Calculated properties

| compound | symmetry | theory | volume of the conventional unit cell [Å³] | number of atoms in the cell |
|---|---|---|---|---|
| La3Mg | I4/mmm | DFT-r2SCAN | 267.5 | 8 |